According to r2SCAN, Cl as an interstitial at the interface of C49-TiSi2(010) on Si0.5Ge0.5(001) (0.81×10¹⁴ per cm²) (remark: the Fermi level reaches a band edge; an idealized interface; this method failed its lab check) has a Schottky barrier height change for electrons relative to the clean interface of 0.14 eV.